First-principles data

We ran HSE06 with spin–orbit coupling on holes in CsLaCdTe3 in Cmcm and found that its highest power factor over relaxation time (300 K) is 5.6 ×10¹⁰ W/(m K² s), its highest power factor over relaxation time (600 K) is 14 ×10¹⁰ W/(m K² s) and its highest power factor over relaxation time (900 K) is 21 ×10¹⁰ W/(m K² s).
When Mn2InGaO6 in R3 is calculated with r2SCAN+U shifted to the HSE06 gap, the refractive index at 589 nm (across c) is 3.54 and the refractive index at 589 nm (along c) is 3.94.
We ran HISS on CuAsS in P-3m1 ((10-10) plane strained biaxially by -2.4%) and found that its lowest optical phonon at the zone centre (negative if imaginary) is 53.05 cm⁻¹.
When C24H20N2O10 in P1 is calculated with r2SCAN with spin–orbit coupling, the valence spin splitting is 0.00 meV and the conduction spin splitting is 0.00 meV.
When Ga7Sb5As2 in R3m (pressure: 4 GPa) is calculated with DFT (PBEsol), the volume is 25.2 Å³ per atom.
When ZrTiIr2Bi2 in Pm is calculated with r2SCAN meta-GGA, the mean Bader charge (Zr) is 1.67 e, the mean Bader charge (Ti) is 1.49 e, the mean Bader charge (Ir) is -1.65 e and the mean Bader charge (Bi) is 0.07 e.
We ran r2SCAN meta-GGA on CoIn4 in Im-3m and found that its colour CIELAB (L*) is 82, its colour CIELAB (a*) is -4, its colour CIELAB (b*) is -6 and its colour CIELAB (C*) is 7.
When Na2NpS3 in C2/m is calculated with r2SCAN meta-GGA, the formation energy is -1.75 eV per atom.